{"compound": "Ti2GeO2", "space_group": "C2/m", "method": "r²SCAN", "volume [Å³/atom]": 12.3}
{"compound": "MnGe", "space_group": "P213", "system": "dilute Sb solute", "method": "r²SCAN", "remark": "it replaces Ge; with a chemical potential of 0.0 eV for the replaced atom", "heat of solution from its element [eV]": 0.63}
{"compound": "BaB12H12", "space_group": "P31c", "system": "calculated at 300 K", "method": "r²SCAN", "isochoric heat capacity [MJ/(m³ K)]": 1.36, "heat capacity weighted anharmonic linewidth percent of frequency": 1.2}
{"compound": "Na2InScS4", "space_group": "P-3m1", "method": "PBEsol", "hole mass (harmonic mean over directions) [m_e]": 0.559, "shear modulus (Hill average) [GPa]": 28.15, "Young's modulus (Hill average) [GPa]": 71.82, "elastic constant C11 [GPa]": 111.5, "elastic constant C12 [GPa]": 34.87}
{"compound": "C12H12N4O4Zn", "space_group": "P-1", "method": "r2SCAN+rVV10", "hole mass (at 2° from a) [m_e]": 7.7}
{"compound": "LaTi2GaC", "space_group": "P4/mmm", "method": "PET-OMat-S (machine-learned potential)", "shear modulus (Hill average) [GPa]": 47.53, "Young's modulus (Hill average) [GPa]": 122.5, "elastic constant C11 [GPa]": 201.9, "elastic constant C12 [GPa]": 94.73, "elastic constant C13 [GPa]": 25.84, "elastic constant C33 [GPa]": 186.8}
{"compound": "sinoite (Si2ON2)", "system": "chlorine-on-nitrogen substitution, under the most favorable growth conditions for the defect", "method": "r2SCAN with HSE06 band edges", "formation energy with Fermi level at valence band top (charge +2) [eV]": -0.38, "formation energy with Fermi level at valence band top (charge 0) [eV]": 5.02, "formation energy with Fermi level at valence band top (charge -1) [eV]": 9.11, "formation energy with Fermi level at valence band top (charge -2) [eV]": 13.68, "formation energy with Fermi level at valence band top (charge -3) [eV]": 20.76}
{"compound": "rutile HfO2", "method": "r²SCAN", "lattice constant a [Å]": 4.838, "lattice constant c [Å]": 3.220, "density [g/cm³]": 9.274, "mean distance to the nearest neighbour [Å]": 2.087, "mean distance from Hf to its 6 nearest neighbours [Å]": 2.090, "experimental value": "HfO2 (phase not stated): density 10.2 g/cm³"}
{"compound": "Al3Ga2BAs6", "space_group": "Cm", "system": "neutral gallium self-interstitial, 72-atom host supercell, chemical potentials taken from the elemental phases", "method": "LDA", "remark": "doubtful: it includes the strain energy of another functional's geometry", "defect formation energy [eV]": 1.03}
{"compound": "BiAc2Rb3Se6", "space_group": "C2/m", "method": "HSE06", "theoretical least direct gap [eV]": 3.63, "theoretical band gap with spin-orbit coupling [eV]": 2.74, "theoretical least direct gap with spin-orbit coupling [eV]": 2.76}
{"compound": "PdZrMg", "space_group": "P-62m", "method": "r²SCAN", "volume [Å³/atom]": 19.0}
{"compound": "Ca4LaY3Se8", "space_group": "R-3m", "method": "r2SCAN+rVV10", "states at the Fermi level per eV per atom of its element (Ca 3d)": 0.28, "states at the Fermi level per eV per atom of its element (La 5d)": 1.00, "states at the Fermi level per eV per atom of its element (La 4f)": 0.17, "states at the Fermi level per eV per atom of its element (Y 4d)": 1.05, "states at the Fermi level per eV per atom of its element (Se 4p)": 0.066}